Calculated properties

- VPbCuF7 (space group C2): PBE+U cell volume (40 atoms) 557.6 Å³
- VBiBa2O6 (space group I4/m): PET-OMat-S (machine-learned potential) unit cell volume 304.6 Å³, number of formula units Z 2
- SnO2 (tin(IV) oxide) (space group C2221): revPBE cell volume V (Z = 8) 554.4 Å³
- cubic antiperovskite Sr3GeO: MS-PBEl volume of the unit cell (5 atoms) 132.7 Å³